| Crystal | Symmetry | Functional | Volume of the conventional unit cell (12 atoms) [Å³] |
|---|---|---|---|
| Ca2Te3Zn | P6_322 | r2SCAN+SOC | 360.5 |